Computed values

MnO₈P₂SrZn (P1̄, triclinic); r²SCAN+U; rms displacement of Sr along the a axis at 298 K 0.109 angstrom; √⟨u_b²⟩ of Sr at 298 K 0.090 angstrom; rms displacement of Sr along c at 298 K 0.091 angstrom; rms displacement of Zn along the a axis at 298 K 0.081 angstrom; √⟨u_b²⟩ of Zn at 298 K 0.110 angstrom; rms displacement of Zn along c at 298 K 0.099 angstrom
KLaSe₄Si (P2₁, monoclinic); r²SCAN+rVV10; rms displacement of K along the a axis at 298 K 0.184 angstrom; √⟨u_b²⟩ of K at 298 K 0.191 angstrom; rms displacement of K along c at 298 K 0.136 angstrom; rms displacement of La along the a axis at 298 K 0.111 angstrom; √⟨u_b²⟩ of La at 298 K 0.127 angstrom; rms displacement of La along c at 298 K 0.116 angstrom
CuGaO₃SSr₂ (P4/nmm, tetragonal); r²SCAN; rms displacement of Sr along c at 298 K 0.075 angstrom; u_rms of Sr perpendicular to c at 298 K 0.078 angstrom; rms displacement of Cu along c at 298 K 0.120 angstrom; u_rms of Cu perpendicular to c at 298 K 0.129 angstrom; rms displacement of Ga along c at 298 K 0.068 angstrom; u_rms of Ga perpendicular to c at 298 K 0.062 angstrom
CdSeTeZn (Cc, monoclinic); r²SCAN+rVV10; rms displacement of Te along the a axis at 298 K 0.113 angstrom; √⟨u_b²⟩ of Te at 298 K 0.116 angstrom; rms displacement of Te along c at 298 K 0.119 angstrom; rms displacement of Se along the a axis at 298 K 0.113 angstrom; √⟨u_b²⟩ of Se at 298 K 0.116 angstrom; rms displacement of Se along c at 298 K 0.109 angstrom
BiFMgSr (P4/nmm, tetragonal); r²SCAN+rVV10; rms displacement of Sr along c at 298 K 0.120 angstrom; u_rms of Sr perpendicular to c at 298 K 0.104 angstrom; rms displacement of Mg along c at 298 K 0.128 angstrom; u_rms of Mg perpendicular to c at 298 K 0.103 angstrom; rms displacement of Bi along c at 298 K 0.102 angstrom; u_rms of Bi perpendicular to c at 298 K 0.101 angstrom
BaMgNa₂O₈P₂ (P3̄, trigonal); r²SCAN; rms displacement of P along c at 298 K 0.069 angstrom; u_rms of P perpendicular to c at 298 K 0.069 angstrom; rms displacement of O along c at 298 K 0.097 angstrom; u_rms of O perpendicular to c at 298 K 0.102 angstrom
Zn3B7O13F (R3c); r²SCAN; rms displacement of Zn along c at 298 K 0.078 angstrom; u_rms of Zn perpendicular to c at 298 K 0.076 angstrom; rms displacement of B along c at 298 K 0.065 angstrom; u_rms of B perpendicular to c at 298 K 0.060 angstrom; rms displacement of O along c at 298 K 0.069 angstrom; u_rms of O perpendicular to c at 298 K 0.063 angstrom
Br₂Zn (I4₁/acd, tetragonal); r²SCAN+rVV10; rms displacement of Zn along c at 298 K 0.152 angstrom; u_rms of Zn perpendicular to c at 298 K 0.157 angstrom; rms displacement of Br along c at 298 K 0.160 angstrom; u_rms of Br perpendicular to c at 298 K 0.163 angstrom
Sr6SeS5 (C2/m); r²SCAN+rVV10; rms displacement of S along the a axis at 298 K 0.093 angstrom; √⟨u_b²⟩ of S at 298 K 0.093 angstrom; rms displacement of S along c at 298 K 0.093 angstrom
CaCsN₃O₆ (R3, rhombohedral); r²SCAN; rms displacement of Cs along c at 298 K 0.142 angstrom; u_rms of Cs perpendicular to c at 298 K 0.145 angstrom; rms displacement of Ca along c at 298 K 0.112 angstrom; u_rms of Ca perpendicular to c at 298 K 0.116 angstrom; rms displacement of N along c at 298 K 0.150 angstrom; u_rms of N perpendicular to c at 298 K 0.146 angstrom
Ba7Br2Cl12 (P-6); r²SCAN+rVV10; rms displacement of Ba along c at 298 K 0.129 angstrom; u_rms of Ba perpendicular to c at 298 K 0.125 angstrom; rms displacement of Br along c at 298 K 0.208 angstrom; u_rms of Br perpendicular to c at 298 K 0.180 angstrom; rms displacement of Cl along c at 298 K 0.133 angstrom; u_rms of Cl perpendicular to c at 298 K 0.131 angstrom
Ba₃NaO₆Ru (R3̄c, rhombohedral); r²SCAN; rms displacement of Na along c at 298 K 0.086 angstrom; u_rms of Na perpendicular to c at 298 K 0.108 angstrom; rms displacement of Ba along c at 298 K 0.084 angstrom; u_rms of Ba perpendicular to c at 298 K 0.082 angstrom; rms displacement of Ru along c at 298 K 0.063 angstrom; u_rms of Ru perpendicular to c at 298 K 0.062 angstrom